Simulation summary

DFT (r2SCAN) run on orthorhombic Ga1 Hf2 Ni2 in #65 finished: maximum ρλ over the transport axes = 19.6 ×10⁻¹⁶ Ω m²